First-principles data

monoclinic rhodium manganese nickel selenide RhMnNi₂Se₈ [C2/m, monoclinic], at 1 GPa; vdW-DF2 (remark: not the ground state); total magnetic moment per atom 0.21 Bohr magnetons per atom
hexagonal ScZnAl intermetallic [P6̄m2, hexagonal]; r²SCAN; plasma energy 5.01 eV; RMS Fermi velocity 5.12 ×10⁵ m/s; product of resistivity and mean free path 11.3 ×10⁻¹⁶ Ω m²; minimum plasma frequency 4.76 eV; Drude plasma energy (maximum over directions) 5.48 eV; resistivity–mean free path product along the best axis 9.58 ×10⁻¹⁶ Ω m²
hexagonal UPtGa intermetallic [P6̄2m, hexagonal]; LDA; near-Fermi-level density of states (DOS, window half-width ≈ 0.2 eV) 1.830 states/eV per atom; spin polarization near EF 69.48 %; maximum atom-resolved spin moment 1.796 Bohr magnetons
cubic ScHfCu₂ intermetallic [Fm3̄m, cubic]; r²SCAN; plasma energy 4.56 eV; RMS Fermi velocity 4.07 ×10⁵ m/s; product of resistivity and mean free path 10.3 ×10⁻¹⁶ Ω m²
Bi2SiTe4 [R-3m]; HSE06; computed Eg^dir 0.97 eV
trigonal copper selenide Cu₇Se₄ [P3̄m1, trigonal]; PET-MAD corrected by r2SCAN, by classical dynamics (remark: from a line fitted to a curved Arrhenius plot); activation energy of copper self-diffusion in the defect-free crystal from molecular dynamics with a DFT-corrected interatomic potential 0.25 eV
monoclinic nickel platinum palladium silicide NiPt₂PdSi₄ [Pm, monoclinic]; PET-OMat-S (machine-learned potential); K0 162 GPa
tetragonal Pd₄Au₃Sn intermetallic [I4/mmm, tetragonal]; r²SCAN; occupation n_4d per Pd atom 9.4; palladium 4d band centre (filled states only, Fermi level at zero) -2.71 eV; occupation n_5d per Au atom 9.7; gold 5d band centre (filled states only, Fermi level at zero) -4.25 eV; occupation n_5s per Sn atom 1.4; tin 5s band centre (filled states only, Fermi level at zero) -8.17 eV
orthorhombic cobalt niobium telluride CoNbTe₅ [Cmcm, orthorhombic]; r2SCAN+rVV10; plasma energy 2.84 eV; RMS Fermi velocity 4.35 ×10⁵ m/s; product of resistivity and mean free path 27.6 ×10⁻¹⁶ Ω m²; minimum plasma frequency 1.94 eV; Drude plasma energy (maximum over directions) 3.92 eV; resistivity–mean free path product along the best axis 15.5 ×10⁻¹⁶ Ω m²
YPt2B2C [I4/mmm], (001) surface, ending in half a plane of Pt over B; r²SCAN; surface energy σ 1.67 J/m2
Y3InAl [Cmcm]; r²SCAN; absolute value of eQV_zz/h at the aluminum nucleus 7.75 MHz; maximum aluminum nuclear quadrupole resonance (NQR) frequency 2.32 MHz
rhombohedral Pt₅Pd₃ intermetallic [R3̄m, rhombohedral]; SevenNet-0 (machine-learned potential); K0 209 GPa
Na2GaBS4 [I-4]; r²SCAN; cell volume per atom 19.6 Å³ per atom
orthorhombic (H₃O)CdCl₃ [Pnma, orthorhombic]; r2SCAN+rVV10; stiffness coefficient c11 19.3 GPa; stiffness coefficient c12 9.8 GPa; stiffness coefficient c13 10.4 GPa; stiffness coefficient c22 37.4 GPa; stiffness coefficient c23 13.5 GPa; stiffness coefficient c33 22.1 GPa
trigonal bismuth magnesium chromium oxide Bi₁₅Mg₃₂CrO₇₂ [P3, trigonal]; r²SCAN; cell volume per atom 11.4 Å³ per atom
tetragonal Li₂EuGeSe₄ [I4̄2m, tetragonal]; r²SCAN; computed Eg^dir 0.21 eV
tetragonal Pt₂Ni₂CoRu₃ intermetallic [I4mm, tetragonal]; PBEsol; cell volume per atom 12.7 Å³ per atom
ordered Hf₀.₅Zr₀.₅O₂ [Pc, monoclinic], gallium on the hafnium site complexed with aluminum on the hafnium site, an ordered alloy; PBE0 (remark: some electrons of Al_Hf–Ga_Hf(-4) may be the host's own; Al_Hf–Ga_Hf(-4) may not be converged); transition level (2-/4-) above Ev 5.63 eV
orthorhombic FeCo₄Ga₃ intermetallic [Pmmm, orthorhombic]; MS-B86bl (remark: doubtful); near-Fermi-level density of states (DOS, window half-width ≈ 0.2 eV) 0.390 states/eV per atom; spin polarization near EF 30.18 %; maximum atom-resolved spin moment 2.953 Bohr magnetons
cubic silver aluminum chromium sulfide AgAlCr₄S₈ [F4̄3m, cubic]; r²SCAN; d ln M/d ln V 0.40; bulk modulus (K) 92.4 GPa
cubic lithium gold germanide LiAu₂Ge [Fm3̄m, cubic]; r²SCAN; current spin polarization (I_maj − I_min)/(I_maj + I_min) 0.00 %; minimum plasma energy ħω_p over all directions 5.60 eV; ħω_p (largest principal component) 5.60 eV; ρ × λ 15.7 10⁻¹⁶ Ω m²; minimum ρλ over the transport axes 15.7 10⁻¹⁶ Ω m²; resistivity times electron mean free path along the axis where the product is largest 15.7 10⁻¹⁶ Ω m²
Mo on InP(001); r²SCAN; interface energy 0.707 J/m2
BaAg4Te3 [P4/mmm], (001) surface, ending in half a plane of Ba over Te, from the bulk band edges; HSE06; VBM depth below vacuum 2.09 eV
triclinic Na₂SiO₂(OH)₂·4H₂O [P1̄, triclinic], promethium on the sodium site, site 2i at 0.13 0.31 0.16; r2SCAN+rVV10 with HSE06 band edges (remark: further charges may be stable; 4f levels left out); transition level (2+/0) above Ev 3.80 eV; transition level (2+/0) below Ec 2.61 eV